First-principles data

monoclinic Cu$_{2}$GeSe$_{3}$(010)/cubic AgCl(110) interface; r2SCAN+rVV10 with HSE06 band edges; valence band discontinuity ΔE$_{v}$ (positive if higher in Cu$_{2}$GeSe$_{3}$) 1.51 eV; conduction band discontinuity ΔE$_{c}$ (positive if higher in Cu$_{2}$GeSe$_{3}$) -0.36 eV
orthorhombic MoO$_{3}$(100)/sulvanite-type Cu$_{3}$VSe$_{4}$(110) interface; r2SCAN+rVV10 with HSE06 band edges; valence band discontinuity ΔE$_{v}$ (positive if higher in MoO$_{3}$) -2.61 eV; conduction band discontinuity ΔE$_{c}$ (positive if higher in MoO$_{3}$) -1.11 eV
orthorhombic antiperovskite Ca$_{3}$AsN(110)/hexagonal ZnO(0001)A interface; r2SCAN+rVV10 with HSE06 band edges; valence band discontinuity ΔE$_{v}$ (positive if higher in Ca$_{3}$AsN) 2.10 eV; conduction band discontinuity ΔE$_{c}$ (positive if higher in Ca$_{3}$AsN) 1.21 eV
orthorhombic PtGeSe(010)/cubic TiCoSb(110) interface, lattice match 2; r2SCAN+rVV10 with HSE06 band edges; valence band discontinuity ΔE$_{v}$ (positive if higher in PtGeSe) 0.107 eV; conduction band discontinuity ΔE$_{c}$ (positive if higher in PtGeSe) -0.396 eV
NaCl-type NaH(100)/cubic Si(111) interface, lattice match 2; r2SCAN+rVV10 with HSE06 band edges; valence band discontinuity ΔE$_{v}$ (positive if higher in NaH) -2.44 eV; conduction band discontinuity ΔE$_{c}$ (positive if higher in NaH) 1.34 eV
trigonal Pr$_{2}$O$_{3}$(0001)/cubic AgBr(111) interface; r2SCAN+rVV10 with HSE06 band edges (remark: 4f levels left out); valence band discontinuity ΔE$_{v}$ (positive if higher in Pr$_{2}$O$_{3}$) -1.08 eV; conduction band discontinuity ΔE$_{c}$ (positive if higher in Pr$_{2}$O$_{3}$) 2.17 eV
tetragonal ZnSiAs$_{2}$(101)/tetragonal GeO$_{2}$(110) interface; r2SCAN+rVV10 with HSE06 band edges; valence band discontinuity ΔE$_{v}$ (positive if higher in ZnSiAs$_{2}$) 3.23 eV; conduction band discontinuity ΔE$_{c}$ (positive if higher in ZnSiAs$_{2}$) 1.18 eV
F-43m GaN(110) on F-43m GaAs(110); r2SCAN+rVV10 (remark: this method missed its lab check); valence band discontinuity ΔE$_{v}$ (positive if higher in GaN) -1.35 eV; conduction band discontinuity ΔE$_{c}$ (positive if higher in GaN) -0.11 eV; vs experiment: the interface of GaAs with GaN (cubic): conduction band offset 0.9 eV (GaN's edge is the higher, film, approximate, from thermionic fit to SIS diode data, temperature-dependent I-V); the interface of GaN with GaAs (cubic): valence band offset 1.84 eV (in size)